Task: estimate the r²SCAN+rVV10 result for BaSrTi2O6(100) (I4mm) [perovskite (110)]/TiCoSb(110) (F-43m).
Answer: work of separation 2.12 J m-2, shortest interatomic distance across the interface 1.85 Å and interface dipole barrier -0.87 eV

Q: What does r²SCAN+rVV10 give for La4N2Te3 (space group C2/m) (T/K = 600)?
A: The third- to second-order force ratio F3/F2 in percent at classical thermal displacements is 22, the % of heat-carrying phonon scattering from 4ph processes is 16 and the 100 × κC/(κP + κC) is 13.

Task: estimate the r²SCAN + spin-orbit coupling result for TiAl3-type Ga3Ta (remark: The undoped crystal's own electrons and holes change the coefficient by 10 μV/K or more up to 10²¹ per cm³ at 300 K, up to 10²¹ at 600 K and up to 10²¹ at 900 K, and the second set's often at heavier doping and lower temperature too. Those values, of which some even have their sign reversed, hang on the overlap, and on giving electrons and holes the same relaxation time. HSE06 gives these bands no gap).
Answer: ni at room temperature 4.2e+20 cm⁻³, ni at 600 K 5.4e+20 cm⁻³ and ni at 900 K 6.9e+20 cm⁻³

Task: estimate the DFT (r2SCAN) result for La3Mg3Y2 (space group Immm).
Answer: density 4.34 g/cm^3